Simulation summary

Task: estimate the DFT-r2SCAN result for Li3CdNb2O4 (R-3m).
Answer: density 5.59 g cm⁻³, E_coh 5.09 eV per atom and Fermi-level density of states 0.115 per eV per atom

Task: estimate the DFT-r2SCAN result for lanthanum oxytelluride (I4/mmm, tetragonal) (remark: without LO-TO splitting).
Answer: highest phonon wavenumber at q = 0 (without LO–TO splitting) 416 cm^-1

Q: What does r²SCAN, of the electrons alone, at long wavelengths give for ScC2O3 (P-1, triclinic)?
A: The birefringence is 0.325 and the index of refraction is 1.886.

Q: What does DFT-r2SCAN give for TlPdBa2 (P-3m1, trigonal)?
A: The largest atomic magnetic moment is 0.01 Bohr magnetons, the volume magnetization μ_0M is 0.01 T and the absolute DOS spin polarization at E_F is 7 %.